r²SCAN+rVV10 run on ThS2I2 in C2/m finished: cell volume = 739.8 Å³, number of atoms in the cell = 20, volume per atom = 36.99 Å³
r²SCAN run on L12 Mn₃Ge in Pm-3m finished: cell volume (4 atoms) = 55.28 Å³
PET-MAD-S 1.6+D3(BJ) (machine-learned potential) run on AlSeCl₇ in P1 finished: cell volume (18 atoms) = 481.8 Å³
r²SCAN run on Co2Al2Ge in P-3m1 finished: cell volume (Z = 1) = 66.11 Å³
r²SCAN run on chalcopyrite lithium indium diselenide in I-42d finished: cell volume (Z = 4) = 421.1 Å³
GGA-PBEsol run on AgIn in P-3m1 finished: cell volume (4 atoms) = 81.95 Å³
r²SCAN run on GeSiO₄ in P3₁21 finished: cell volume (18 atoms) = 234.7 Å³
r²SCAN run on half-Heusler ZrIrAs in F-43m finished: cell volume = 229.4 Å³, number of atoms in the cell = 12
GFN1-xTB (tight binding) run on VTiCN in R3m finished: cell volume (hexagonal axes) = 105.0 Å³, number of atoms in the cell = 12
MACE-MPA-0 (machine-learned potential) run on Zn₂Se₃O in Pn-3m finished: cell volume = 222.4 Å³, number of atoms in the cell = 12
GFN1-xTB (tight binding) run on Ge (germanium) finished: cell volume = 195.0 Å³, number of atoms in the cell = 8, volume per atom = 24.38 Å³
GGA-PBEsol run on PtAuBi2 in R-3m finished: cell volume (hexagonal axes) = 286.5 Å³, number of formula units Z = 3